First-principles data

Crystal  Space group  Case  Functional  Result
tetragonal europium(II) sulfate  I41/a  -  DFT (PBEsol)  non-f band gap (PBEsol, valence from the Hubbard-I limit) 5.8 eV
CrSbS3  Pnma  double counting: following, kelvin: 600  PBEsol+DMFT at 600 K  minimum of the magnetic-ion character at the VBM and at the CBM (DMFT, 0 if gapless or if the gap is set by a wide band) 47 %